Computed values

At the HSE12s level, PbNiO3 [Pm-3m] shows a calculated energy band gap of 0.00 eV. At the hybrid DFT (HSE06) level, AgCu intermetallic [No. 221] (lattice fixed to that of PdCu) shows a calculated energy band gap of 0.00 eV. According to hybrid DFT (HSE06), Ac2SnO (actinium tin oxide) [No. 63] has a calculated energy band gap of 0.00 eV. At the r²SCAN+rVV10 level, PbCr2Sn3O24P4 [No. 1] shows a calculated energy band gap of 2.43 eV. According to r²SCAN+U, GaTiO3 [C2/m] has a calculated energy band gap of 2.35 eV. At the DFT (r2SCAN) level, Ni7Si (nickel silicide) [No. 225] (+1.2% strain applied along the [111] axis) shows a calculated energy band gap of 0.00 eV. At the PBEsol0 level, Hg3MgSSe2Te [No. 8] (-2.4% (100) biaxial strain) shows a calculated energy band gap of 1.35 eV. According to DFT (PBEsol), Mo8Ni intermetallic [No. 139] has a calculated energy band gap of 0.00 eV. At the hybrid DFT (HSE06) level, Cs3Rb2H5 (cesium rubidium hydride) [No. 12] shows a calculated energy band gap of 3.26 eV. At the DFT (r2SCAN) level, PdSi12As6 [R-3] shows a calculated energy band gap of 0.47 eV. At the DSH level, CaSrSc4O8 (calcium strontium scandium oxide) [No. 162] shows a calculated energy band gap of 6.15 eV. At the DFT (r2SCAN) level, RuCu [Pmma] shows a calculated energy band gap of 0.00 eV. At the r²SCAN+rVV10 level, KAgZrSe3 (potassium silver zirconium selenide) [No. 11] shows a calculated energy band gap of 0.70 eV. According to hybrid DFT (HSE06), BaSbF6 [No. 12] has a calculated energy band gap of 1.67 eV. According to DFT (r2SCAN), Mn3Nb3GeSiB [No. 174] has a calculated energy band gap of 0.00 eV. According to r²SCANh, SrCrO4 (strontium chromium oxide) [No. 14] has a calculated energy band gap of 4.05 eV. Experiment gives SrCrO4 (P21/c) a band gap of 2.44 eV. According to hybrid DFT (HSE06), O3-type NaCrS2 [R-3m] has a calculated energy band gap of 2.35 eV. According to hybrid DFT (HSE06), CsMg3CdP3 (cesium magnesium cadmium phosphide) [No. 25] (lattice fixed to that of CsMg3CdAs3) has a calculated energy band gap of 2.02 eV. At the DD-r²SCANH level, Al5Ga3N8 (aluminum gallium nitride) [No. 21] (-0.75% strain applied along the [100] axis) shows a calculated energy band gap of 4.27 eV. According to DFT (r2SCAN), CsRb3Zn2Pb2 intermetallic [No. 6] has a calculated energy band gap of 0.52 eV. According to hybrid DFT (HSE06), Ca2HfTiAs4 (calcium hafnium titanium arsenide) [No. 10] has a calculated energy band gap of 0.00 eV. At the DFT (r2SCAN) level, Y2ScMg [P4/mmm] shows a calculated energy band gap of 0.00 eV. According to hybrid DFT (HSE06), SrNpZrO6 (strontium neptunium zirconium oxide) [No. 163] has a calculated energy band gap of 3.88 eV. According to DFT (PBEsol), B-Ta2O5 (under biaxial strain of +1.5% in the (001) plane, other dimensions fixed) has a calculated energy band gap of 3.03 eV. Measurements on unstrained Ta2O5 (phase not stated) find a band gap of 4.0 eV (approximate).